Simulation summary

MgSc2GeO6 [P21/c] / rigid-ion Morse (force field) / cell volume V (Z = 2) 208.8 Å³ / volume per atom 10.44 Å³